First-principles data

As2Mo2O [#166]
functional: PET-MAD-S 1.6 (machine-learned potential)
unit cell volume (hexagonal axes): 298.6 Å³
number of formula units Z: 3

GaGeTe3 [#162]
functional: r²SCAN+rVV10
unit cell volume: 299.2 Å³
number of formula units Z: 2

Co2Fe3Ni2 [#44]
functional: r2SCAN meta-GGA
remark: doubtful: it relaxed to a cell whose proportions differ from the given one's by over 8%
unit cell volume: 157.6 Å³
number of atoms in the cell: 14

CaLa2RhSr [#123]
functional: MACE-MPA-0 (machine-learned potential)
unit cell volume (5 atoms): 190.1 Å³

NaBeAs [P-6m2]
functional: DFT (PBEsol)
unit cell volume: 56.92 Å³
number of formula units Z: 1
volume per atom: 18.97 Å³

AuIn [Pm]
functional: DFT-LDA
unit cell volume: 205.0 Å³
number of formula units Z: 5

alpha-diplatinum silicide
functional: r2SCAN meta-GGA
unit cell volume (6 atoms): 92.87 Å³

N4Nb5 [#87]
functional: r2SCAN meta-GGA
unit cell volume: 208.8 Å³
number of formula units Z: 2

Mo2TaWN2 [P4mm]
functional: revPBE
unit cell volume: 74.33 Å³
number of formula units Z: 1
volume per atom: 12.39 Å³

Mg2Hg3S4Se [R3m]
functional: PET-OMAD-S (machine-learned potential)
unit cell volume (hexagonal axes): 744.5 Å³
number of formula units Z: 3

LaMn2Si2 [I4/mmm]
functional: SevenNet-0 (machine-learned potential)
unit cell volume (10 atoms): 171.2 Å³

BiSb3Se4Te2 [Pm]
functional: PBE+D3(BJ)
unit cell volume: 283.6 Å³
number of atoms in the cell: 10

Cu2SnS3 (dicopper tin trisulfide) [#8]
functional: PET-MAD-S 1.6 (machine-learned potential)
unit cell volume: 240.0 Å³
number of atoms in the cell: 12
volume per atom: 20.00 Å³

Cl2HgSSn [#63]
functional: r2SCAN meta-GGA
unit cell volume (20 atoms): 509.8 Å³

Na2ZnSnO4 [P-1]
functional: MACE-MPA-0+D3(BJ) (machine-learned potential)
unit cell volume (24 atoms): 278.0 Å³
volume per atom: 11.58 Å³

MgS6Zn5 [#156]
functional: PET-OMAD-S (machine-learned potential)
unit cell volume (12 atoms): 236.9 Å³